Within Boltzmann equation in PET-OMat, on a structure that the potential relaxed and DFT didn't, LiMoO2 in R-3m (temperature: 300) is found to have a MLIP-predicted mean relative line width of the phonon modes at 300 K from the Peierls-Boltzmann equation of 12.36 %.